Computed values

Within r²SCAN+rVV10, orthorhombic Cs1 Nd1 Te3 Zn1 [Cmcm, #63] is found to have a C_V,m at 50 K of 87.0 J/(mol K), a C_V,m at 100 K of 126.6 J/(mol K), a C_V,m at 200 K of 142.8 J/(mol K), a C_V,m at 298 K of 146.4 J/(mol K), a C_V,m at 600 K of 148.8 J/(mol K) and a C_V,m at 1000 K of 149.4 J/(mol K).